HSE12 gives tetragonal Cs2AlH5 in P4/mmm a frequency of the lowest Γ-point optical mode (negative values denote imaginary frequencies) of 44.37 1/cm.

r2SCAN+rVV10 predicts that C4H8BF4LiO in P21/c has a stiffness coefficient c44 of 3.0 GPa, a stiffness coefficient c55 of 8.3 GPa, a stiffness coefficient c66 of 1.2 GPa, a stiffness coefficient c15 of -3.8 GPa, a stiffness coefficient c25 of 3.0 GPa and a stiffness coefficient c35 of 2.5 GPa.

r2SCAN+rVV10 predicts that monoclinic TlAlI4 in P2_1/c has a density of 4.95 g/cm3, a decomposition energy (negative if stable) of -53 meV per atom and an atomisation energy per atom of 2.77 eV/atom.

HSE gives a C dopant on a Hf site in amorphous HfO2 (site-averaged) (remark: this method missed its lab check; a learned potential made the glass) a vertical CTL (-1 → 0) vs. VBM of 1.92 eV, a vertical charge transition level below the CBM, charge -1 to 0 of 3.70 eV, a vertical CTL (-2 → -1) vs. VBM of 0.96 eV and a vertical charge transition level below the CBM, charge -2 to -1 of 4.67 eV.

Boltzmann equation in the hybrid HSE06 gives La4AuTe3 in Cmmm (remark: without scattering by electrons or spins, k-mesh untested; metallic, and in good metals electrons carry most of the heat; the lattice part leaves out scattering by electrons, so may be too high) an anisotropy factor κ_lat(max)/κ_lat(min) at room temperature from the BTE with the HSE06 hybrid functional of 1.04, a lowest directional lattice thermal conductivity at room temperature from the Boltzmann transport equation with HSE06 of 9.13 W/m·K and a κ_l,avg (HSE06, T = 300 K) of 9.27 W/m·K.

r²SCAN gives tetragonal YMg2Cu4 in I4/mmm a formation energy of -0.14 eV/atom.

r2SCAN+U predicts that HfTiF6 in R-3m has a VB1–VB2 splitting in the spin channel of the VBM of 0.00 eV.

HSE06+SOC predicts that hole carriers in tetragonal La2Cu2O2TeSe in P4mm has a Seebeck coefficient at room temperature and a carrier concentration of 1e+18 cm⁻³ of 440 μV/K, a Seebeck coefficient at room temperature and a carrier concentration of 1e+19 cm⁻³ of 250 μV/K, a Seebeck coefficient at room temperature and a carrier concentration of 1e+20 cm⁻³ of 105 μV/K and a Seebeck coefficient at room temperature and a carrier concentration of 1e+21 cm⁻³ of 40 μV/K.

r²SCAN gives rhombohedral Pd2AuSn4 in R-3m an electronic DOS in a window of about ±0.2 eV centered on the Fermi energy of 0.329 states/eV per atom.

r²SCAN predicts that a (211)-oriented surface of beta1-Ni3Si (ISPIN = 1) has a specific surface energy of 2.45 J/m².

HSE gives Ba5Mn3O12Cl in P63/m a computed direct band gap of 3.60 eV.

PBEsol+D3(BJ) predicts that orthorhombic CsNa2P in Pmmn has an electron effective mass of 0.14 m_0.

r2SCAN+rVV10 gives triclinic Tb6NiBr10 in P-1 a shear modulus of elasticity of 14.9 GPa, a Young modulus of 36.9 GPa, a Poisson's coefficient ν of 0.24, a density of 5.84 g/cm3, a bulk modulus of elasticity of 22.6 GPa and a Ranganathan–Ostoja-Starzewski anisotropy index of 1.2.

r²SCAN gives molybdenum-nickel-niobium glass (72 at.% Mo, 16 at.% Ni and 12 at.% Nb) (remark: a learned potential made the glass; some cells are partly ordered) a density of 9.64 g/cm3.

GW (G₀W₀@r2SCAN) predicts that AsNO in Cc has a computed direct gap E_g,dir of 5.605 eV.

TM predicts that monoclinic Zr3Fe4In in C2/m has an electronic DOS in a window of about ±0.4 eV centered on the Fermi energy of 0.915 states/eV per atom.